Computed values

Sr2Pt4AgSb3 in P-4m2, #115, uniaxial strain ε = -4.5% along [001] by OFR2 (remark: doubtful) => ΔE vs. the undeformed cell 8.914 meV/atom
Sr2MgH6 in P-3m1, +2% uniaxial strain along [11-20], other dimensions held by DFT-r2SCAN => ΔE vs. the undeformed cell 1.255 meV/atom, uniaxial normal stress (compression negative) 1.887 GPa
Cd5Hg2Te7 in R3m, +3% biaxial strain in the (0001) plane by PET-MAD-S 1.6 (machine-learned potential) => ΔE vs. the undeformed cell 12.98 meV/atom, mean in-plane stress σ_∥ (positive = tensile) 1.953 GPa
rock-salt MgSe in Fm-3m, #225, -3% strain along the [111] axis, no transverse cell relaxation by PET-OMat-S (machine-learned potential) => ΔE vs. the undeformed cell 7.184 meV/atom, uniaxial normal stress (compression negative) -3.695 GPa
hexagonal diamond Si in P63/mmc, -3.6% biaxial strain in the (11-20) plane by SCC-DFTB (tight binding) => ΔE vs. the undeformed cell 36.14 meV/atom, mean in-plane stress σ_∥ (positive = tensile) -8.101 GPa
ZnSiO3 in Ibam, #72, uniaxial strain ε = -1% along [001] by MS1 => ΔE vs. the undeformed cell 0.820 meV/atom, uniaxial normal stress (compression negative) -1.950 GPa
ZnHgSeTe in P3m1, #156, +3% biaxial strain in (001), no Poisson relaxation by PET-OMAD-S (machine-learned potential) => ΔE vs. the undeformed cell 16.22 meV/atom, mean in-plane stress σ_∥ (positive = tensile) 2.843 GPa
MgHgSe2 in I-42d, +1% uniaxial strain along [001] by DFT (LDA) => ΔE vs. the undeformed cell 0.174 meV/atom, uniaxial normal stress (compression negative) 0.220 GPa
Ru2IrNi2Al5 in P4mm, +1.5% uniaxial strain along [100] by PET-OMat-S (machine-learned potential) => ΔE vs. the undeformed cell 1.746 meV/atom, uniaxial normal stress (compression negative) 2.859 GPa
graphite (C) in P6_3/mmc, #194, uniaxial strain ε = +1% along [1-100] by DFT (LDA) => ΔE vs. the undeformed cell 2.819 meV/atom, uniaxial normal stress (compression negative) 10.43 GPa
MgAg2SiTe4 in I-42m, #121, under biaxial strain of -1% in the (100) plane by MACE-MPA-0 (machine-learned potential) => ΔE vs. the undeformed cell 0.711 meV/atom, mean in-plane stress σ_∥ (positive = tensile) -0.353 GPa
ZrTi6C2N5 in Cm, #8, uniaxial strain ε = -1% along [010] by GFN1-xTB (tight binding) => ΔE vs. the undeformed cell 0.810 meV/atom, uniaxial normal stress (compression negative) -3.452 GPa
Mn3Al5 in Cmmm, #65, +1.5% biaxial strain in (001), no Poisson relaxation by PET-OMat-S (machine-learned potential) => ΔE vs. the undeformed cell 4.749 meV/atom, mean in-plane stress σ_∥ (positive = tensile) 3.516 GPa
Al2NP in Pmn21, +2% biaxial strain in the (001) plane, other dimensions held by DFT-PBEsol => ΔE vs. the undeformed cell 11.19 meV/atom, mean in-plane stress σ_∥ (positive = tensile) 5.971 GPa
cubic Si3N4, uniaxial strain ε = +1.6% along [001] by GFN1-xTB (tight binding) => ΔE vs. the undeformed cell 2.836 meV/atom, uniaxial normal stress (compression negative) 6.284 GPa
MgSc2GeN4 in I-42m, #121, uniaxial strain ε = -1% along [100] by DFT-r2SCAN => ΔE vs. the undeformed cell 0.389 meV/atom, uniaxial normal stress (compression negative) -0.843 GPa
BaGa in R-3m, +1.5% uniaxial strain along [11-20] by DFT-r2SCAN => ΔE vs. the undeformed cell 1.295 meV/atom, uniaxial normal stress (compression negative) 0.748 GPa
Ba3ZrTi2O9 in Amm2, #38, +1% biaxial strain in (001), no Poisson relaxation by rigid-ion Morse (force field) (remark: doubtful) => ΔE vs. the undeformed cell 3.252 meV/atom, mean in-plane stress σ_∥ (positive = tensile) 3.806 GPa
Ag2Sc2S3Se in C2, #5, +2% biaxial strain in (001), no Poisson relaxation by DFT-PBEsol => ΔE vs. the undeformed cell 7.646 meV/atom, mean in-plane stress σ_∥ (positive = tensile) 2.456 GPa
ordered Mg0.5Zn0.5O in P4/nmm, #129, -3% biaxial strain in (001), no Poisson relaxation by PET-OMat-S (machine-learned potential) => ΔE vs. the undeformed cell 22.35 meV/atom, mean in-plane stress σ_∥ (positive = tensile) -13.14 GPa
ordered Zr1.5Ti1.5Te2 in Amm2, #38, +2% strain along the [100] axis, no transverse cell relaxation by r²SCAN+D3(BJ) => ΔE vs. the undeformed cell 5.568 meV/atom, uniaxial normal stress (compression negative) 3.634 GPa
K2AuCuSe2 in C2/m, #12, under biaxial strain of +1.5% in the (010) plane by MACE-MPA-0 (machine-learned potential) => ΔE vs. the undeformed cell 2.067 meV/atom, mean in-plane stress σ_∥ (positive = tensile) 0.655 GPa
Ca6ZrSe8 in Fm-3m, -1.5% biaxial strain in the (001) plane by DFT-PBEsol => ΔE vs. the undeformed cell 4.408 meV/atom, mean in-plane stress σ_∥ (positive = tensile) -1.854 GPa
zinc-blende AlAs in F-43m, +0.5% biaxial strain in the (111) plane by GFN1-xTB (tight binding) => ΔE vs. the undeformed cell 0.415 meV/atom, mean in-plane stress σ_∥ (positive = tensile) 0.622 GPa
Pd7Cd in Fm-3m, #225, uniaxial strain ε = +1.2% along [110] by MACE-MPA-0 (machine-learned potential) => ΔE vs. the undeformed cell 0.785 meV/atom, uniaxial normal stress (compression negative) 1.267 GPa
Rh5Cu2 in Immm, #71, uniaxial strain ε = +1.2% along [001] by PET-OMAD-S (machine-learned potential) => ΔE vs. the undeformed cell 1.696 meV/atom, uniaxial normal stress (compression negative) 3.330 GPa
V2CO in P63/mmc, +2.4% shear strain between [0001] and [1-100] by MACE-MPA-0 (machine-learned potential) => ΔE vs. the undeformed cell 0.051 meV/atom, σ_shear 0.095 GPa
CuZnAs in P6_3mc, #186, under biaxial strain of -3% in the (11-20) plane by SevenNet-0 (machine-learned potential) => ΔE vs. the undeformed cell 10.45 meV/atom, mean in-plane stress σ_∥ (positive = tensile) -3.276 GPa
CuCNS in P63mc, -1% biaxial strain in the (10-10) plane by DFT-r2SCAN => ΔE vs. the undeformed cell 1.424 meV/atom, mean in-plane stress σ_∥ (positive = tensile) -1.352 GPa
wurtzite InAs in P6_3mc, #186, uniaxial strain ε = +1% along [0001] by DFT-PBEsol => ΔE vs. the undeformed cell 0.711 meV/atom, uniaxial normal stress (compression negative) 0.959 GPa
Cd3Zn2Se2Te3 in Imm2, #44, +2% biaxial strain in (010), no Poisson relaxation by PET-OMat-S (machine-learned potential) => ΔE vs. the undeformed cell 7.012 meV/atom, mean in-plane stress σ_∥ (positive = tensile) 1.747 GPa
orthopyroxene MgGeO3, under biaxial strain of -1.5% in the (001) plane by rigid-ion Morse (force field) => ΔE vs. the undeformed cell 2.959 meV/atom, mean in-plane stress σ_∥ (positive = tensile) -2.724 GPa